{"compound": "RbTeF5", "space_group": "Cmcm", "method": "r2SCAN", "net moment per formula unit [μB]": 0.00}
{"compound": "CdNaKTe2", "space_group": "P3m1, No. 156", "method": "r2SCAN", "net moment per formula unit [μB]": 0.00}
{"compound": "In4CuZnO8", "space_group": "F-43m, No. 216", "method": "BLYP", "remark": "another spin order may be lower", "net moment per formula unit [μB]": 0.99}
{"compound": "SrBi4Ti4O15 (strontium bismuth titanate)", "space_group": "Cmcm, No. 63", "method": "HSE06", "net moment per formula unit [μB]": 0.00}